Calculated properties

## MnN in P-62m
PBEsol results
net magnetic moment: 1.03 μB/atom

## rhombohedral Ba2AgP in R-3m
r²SCAN+rVV10 results
net magnetic moment: 0.00 μB/atom